Computed values

- tungstenite (WS₂) in P6₃/mmc, W self-interstitial, in the growth that favours it most: r2SCAN+rVV10 with HSE06 band edges energy of formation for net charge +4 with the electron chemical potential at the VBM 5.16 eV, energy of formation for net charge +3 with the electron chemical potential at the VBM 4.33 eV, energy of formation for net charge +2 with the electron chemical potential at the VBM 4.52 eV, energy of formation for net charge +1 with the electron chemical potential at the VBM 5.17 eV, energy of formation for net charge 0 with the electron chemical potential at the VBM 6.14 eV, energy of formation for net charge -1 with the electron chemical potential at the VBM 7.25 eV
- V5Rh6Si in Immm: r²SCAN V-3d N(EF) per eV per V atom 0.57, Rh-4d N(EF) per eV per Rh atom 0.18, Si-3p N(EF) per eV per Si atom 0.059
- CaTi₂N₃ (calcium titanium nitride) in Immm: r²SCAN bulk modulus B 180 GPa
- LaY₂Sb₃ (lanthanum yttrium antimonide) in P3̄m1: HSE06 bandgap calculated with spin–orbit coupling (SOC) 0.00 eV
- HfZrCTe in P63mc, neutral Te-on-Hf antisite, 32-atom cell, from the pure elements: optB88-vdW (remark: doubtful: it includes the strain energy of another functional's geometry) formation energy 5.9 eV
- intermetallic SrLa₅Mg₆ in Immm: r²SCAN (remark: metallic, and in good metals electrons carry most of the heat) K/G 1.62, longitudinal speed of sound 3.76 km/s, shear-wave speed cs 2.19 km/s, mean acoustic wave velocity 2.43 km/s, Debye temperature θD 227 K, minimum lattice thermal conductivity 0.45 W/m·K
- Ca2B2O5 in P21/c, at 300 K: r²SCAN median mean free path of heat-carrying phonons 19 nm, median vg (heat carriers) 3.2 km/s, median τ of heat-carrying phonons 6.0 ps
- GdFeSi in P4/nmm: r²SCAN elastic tensor component C11 127 GPa, elastic tensor component C12 78.4 GPa, elastic tensor component C13 53.7 GPa, elastic tensor component C33 129 GPa, elastic tensor component C44 66.5 GPa, elastic tensor component C66 86.2 GPa
- Mn₂TaSe₆ (manganese tantalum selenide) in C2/m: r2SCAN+rVV10 electric field gradient Vzz at Mn 1.52 ×10²¹ V/m², (Vxx − Vyy)/Vzz at the Mn site 0.02, magnitude of CQ(Mn) 12.1 MHz, highest nuclear quadrupole resonance frequency of manganese 3.64 MHz, electric field gradient Vzz at Ta 14.1 ×10²¹ V/m², (Vxx − Vyy)/Vzz at the Ta site 0.47
- K₂ZnTiO₄ (potassium zinc titanium oxide) in Pca2₁, (010) surface: r²SCAN surface energy σ 0.7 J/m2
- intermetallic TiPtIn in P6̄2m: r²SCAN electric field gradient Vzz at Ti -2.79 ×10²¹ V/m², (Vxx − Vyy)/Vzz at the Ti site 0.99, magnitude of CQ(Ti) 16.7 MHz, highest nuclear quadrupole resonance frequency of titanium 3.19 MHz, electric field gradient Vzz at In 10.3 ×10²¹ V/m², (Vxx − Vyy)/Vzz at the In site 0.04
- intermetallic Y₂Ni₃ in Fdd2: r²SCAN mean atoms-in-molecules (AIM) basin volume for Y 15.9 Å³, mean atoms-in-molecules (AIM) basin volume for Ni 18.3 Å³